First-principles data

Within HSE, As2OSeS (P1) (remark: doubtful: the cells may differ in a second way, such as a distortion that only some of them made, so their differences needn't come from the stated change) is found to have a unit-cell volume (10 atoms) of 240.8 Å³. LiAlSi2O6 (C2/c) was studied in rigid-ion Morse (force field), where its unit-cell volume equals 390.2 Å³, its number of formula units Z equals 4 and its volume per atom equals 9.754 Å³.